* orthorhombic LaIrRh (Imma, orthorhombic): r²SCAN unit-cell volume (Z = 4) 226.3 Å³, volume per atom 18.85 Å³
* AuHS (C2/m): r2SCAN+D4 volume of the conventional unit cell 225.6 Å³, number of atoms in the cell 12, volume per atom 18.80 Å³
* cubic TiO2 (Fm-3m, cubic): GGA-PBE unit cell volume (12 atoms) 112.4 Å³
* trigonal HgTe4 (P3121, trigonal): r2SCAN+rVV10 unit cell volume (15 atoms) 491.8 Å³
* monoclinic RbLiCoI4 (P21/m, monoclinic): r2SCAN+U+rVV10 unit-cell volume 518.4 Å³, number of atoms in the cell 14
* hexagonal Zr3CuPtNiAl3 (P-6, hexagonal): r²SCAN conventional cell volume (Z = 1) 150.2 Å³, volume per atom 16.69 Å³
* tetragonal In4GaN5 (I-4m2, tetragonal): OFR2 conventional cell volume 293.7 Å³, number of formula units Z 2, volume per atom 14.68 Å³
* beta-GaS: MACE-MPA-0+D3(BJ) (machine-learned potential) cell volume V 176.7 Å³, number of atoms in the cell 8
* rhombohedral In2Al3As3P2 (R3m, rhombohedral): MS-B86bl cell volume V (hexagonal axes) 732.5 Å³, number of formula units Z 3, volume per atom 24.42 Å³
* orthorhombic TiHf2NbC4 (Pmm2, orthorhombic): HISS cell volume V 91.23 Å³, number of formula units Z 1
* rhombohedral MgZnSeTe (R3m, rhombohedral): GGA-PBEsol volume of the unit cell (hexagonal axes) 326.6 Å³, number of formula units Z 3, volume per atom 27.22 Å³
* orthorhombic Mg3(AsO4)2 (Cmce, orthorhombic): r²SCAN unit cell volume (Z = 4) 557.4 Å³